Mg3Ag2Zn3 in Pmmm, no. 47 by r2SCAN meta-GGA -> absorption cross section per unit volume of a small sphere in water from 400 to 700 nm 8.4 μm²/μm³, absorption cross section per unit volume of a small sphere in water from 700 to 1350 nm 2.5 μm²/μm³
TiRhPdZn in I-4m2, no. 119 by r2SCAN meta-GGA -> absorption cross section per unit volume of a small sphere in water from 400 to 700 nm 11 μm²/μm³, absorption cross section per unit volume of a small sphere in water from 700 to 1350 nm 4.8 μm²/μm³
CaAuGaAl in Amm2 by r2SCAN meta-GGA -> absorption cross section per unit volume of a small sphere in water from 400 to 700 nm 13 μm²/μm³, absorption cross section per unit volume of a small sphere in water from 700 to 1350 nm 6.2 μm²/μm³
Tm6FeSb2 in P-62m, no. 189 by r²SCAN+rVV10 -> absorption cross section per unit volume of a small sphere in water from 400 to 700 nm 17 μm²/μm³, absorption cross section per unit volume of a small sphere in water from 700 to 1350 nm 6.5 μm²/μm³